First-principles data

Interstitial S diffusion in 3R-molybdenum disulfide (path: the easiest) was studied in HSE06 on a learned potential's paths, where its activation energy for migration equals 0.12 eV.
Within r²SCAN+U+rVV10, CoCl2 (cobalt chloride) [I-43m] is found to have an antiferromagnetic ordering temperature of 60 K, a mean-field estimate of the ordering temperature of 96 K, a Curie–Weiss θ of -96 K, a magnon bandwidth of 17 meV and a maximum magnon velocity v_max of 5.6 km/s. As measured, CoCl2 (CdCl2 type, R-3m) has a Curie-Weiss temperature of 38.1 K (magnetic susceptibility). As measured, CoCl2 (hexagonal layer, R-3m) has a Néel temperature of 25 K (weighted mean of several measurement methods).
C14H12AgN3O5 [P-1] was studied in r²SCAN with spin–orbit coupling, where its valence-band spin splitting Δv equals 0.00 meV, its valence-band linear Rashba/Dresselhaus spin-splitting coefficient equals 0.00 eV Å, its conduction-electron spin splitting equals 0.00 meV and its conduction-band spin-splitting coefficient α equals 0.00 eV Å.
Within r²SCAN with spin–orbit coupling, Cs4GaBr7 [C2] is found to have a valence-band spin splitting Δv of 3 meV and a conduction-electron spin splitting of 0.00 meV.
Within PBEsol+D3(BJ), BiGaS4 [Cmmm] is found to have an enthalpy of formation of -0.15 eV per atom.
Within r²SCAN+U, Ti4Ni15O24 [P-3m1] is found to have an energy above hull (E_hull) of 0.0 meV atom⁻¹ and a ρ of 5.57 g/cm^3.
Within DFT (r2SCAN), PtNi2Fe6 [C2/m] is found to have a stiffness coefficient c44 of 135 GPa, a stiffness coefficient c55 of 56.2 GPa, a stiffness coefficient c66 of 111 GPa, a stiffness coefficient c15 of 0.6 GPa, a stiffness coefficient c25 of 5.5 GPa and a stiffness coefficient c35 of -2.1 GPa.
Within DFT (r2SCAN), Pu2PdRbS4 [Cmcm] is found to have a magnetisation μ0M of 0.53 T and a Fermi-level spin polarization of 83 %.
TaAu6Ag [C2/m] was studied in DFT (PBEsol), where its electronic density of states near the Fermi level (within about 0.2 eV) equals 0.362 states/eV per atom.
SnPuOSe2 [P4/nmm] was studied in r²SCAN+rVV10, where its Fermi-level density of states g(EF) in the presence of SOC equals 0.61 per eV per atom.
Within optB88-vdW, a neutral vacancy on the F sublattice (2-fold site) in CuTlF3 [I4/mcm] (30-atom host supercell) is found to have an electronic density of states near the Fermi level (within about 0.4 eV) of 0.296 states/eV per atom.
Within r²SCAN+rVV10, the hexagonal ytterbium disilicide (11-20)/rhombohedral bismuth selenide (0001) interface (remark: this method failed a lab check: work of separation) is found to have a separation work of 0.557 J/m^2.
Ag2RhCa4 [R-3m] was studied in DFT (r2SCAN), where its abs. cross section per particle volume (small sphere in water, 400–700 nm) equals 46 μm²/μm³ and its abs. cross section per particle volume (small sphere in water, 700–1350 nm) equals 6.3 μm²/μm³.
BeLi2SiSe4 [I-4] was studied in r²SCAN+D3(BJ), where its average high-frequency dielectric constant equals 5.002, its directionally averaged long-wavelength refractive index equals 2.236 and its birefringence (ne − no) equals 0.056.
SnAg2Ca [Fm-3m] was studied in hybrid DFT (HSE06), where its calculated band gap equals 0.00 eV.
Within HSE06 with spin–orbit coupling, free holes in NaAuO2 (sodium aurate) [Cmcm] is found to have a Seebeck coefficient at 900 K and a carrier concentration of 1e+18 cm⁻³ of 808 μV/K, a Seebeck coefficient at 900 K and a carrier concentration of 1e+19 cm⁻³ of 610 μV/K, a Seebeck coefficient at 900 K and a carrier concentration of 1e+20 cm⁻³ of 413 μV/K and a Seebeck coefficient at 900 K and a carrier concentration of 1e+21 cm⁻³ of 225 μV/K.